compound & symmetry & case & functional & remark & ΔE$_{f}$ [eV atom⁻¹] \\
\hline
Au$_{5}$Cu$_{3}$ & P4/mmm, tetragonal & - & r2SCAN+SOC & doubtful: it includes the strain energy of another functional's geometry & -0.1 \\
CsRbPb2I6 & Pmn21 & - & MACE-MPA-0 (machine-learned potential) & - & -1.2 \\
TiFe$_{4}$Pd & F$\bar{4}$3m, cubic & - & MS1 & doubtful & -0.2 \\
CsNaHgTe2 & I-4m2 & - & SCAN & doubtful: it includes the strain energy of another functional's geometry & -0.8 \\
Ti$_{2}$Co$_{4}$IrPt & P4/mmm, tetragonal & 1:1 superlattice & DFT-HSE06 & doubtful: it includes the strain energy of another functional's geometry & -0.2 \\
V$_{3}$Co$_{4}$Zn & P4/mmm, tetragonal & - & DFT-r2SCAN & - & -0.1 \\
PdCu$_{4}$Au$_{3}$ & Pmma, orthorhombic & - & DFT-r2SCAN & - & -0.1 \\
Cs$_{3}$NaRe$_{6}$(CN)$_{6}$S$_{8}$ & Pmna, orthorhombic & - & DFT-r2SCAN & - & -0.5 \\
LiFeSi$_{2}$O$_{6}$ & C2, monoclinic & - & r2SCAN+U & - & -2.6 \\
Ti$_{2}$Fe$_{2}$Rh$_{2}$GaAl & P$\bar{4}$m2, tetragonal & - & PET-OMat-S (machine-learned potential) & - & -0.7 \\
RuRh$_{2}$PtGa$_{4}$ & R$\bar{3}$m, rhombohedral & - & DFT-r2SCAN & - & -0.6 \\
BaGa3Al & I4mm & - & DFT-r2SCAN & - & -0.5 \\
NaZr$_{2}$SbTe$_{2}$ & R$\bar{3}$m, rhombohedral & - & DFT-PBEsol & - & -0.9 \\
B₂Mn₂Y & I4/mmm & - & DFT-r2SCAN & - & -0.4 \\
Na16Al8Ta5Nb3O40 & P1 & - & DFT-r2SCAN & - & -2.8 \\
FeCo5 & P-62m & - & DFT-PBEsol & - & 0.0 \\